Formula, Symmetry, Functional, Spin-only magnetisation [T]
Co3RhIr2, "P2_1/m, no. 11", r2SCAN + SOC, 1.22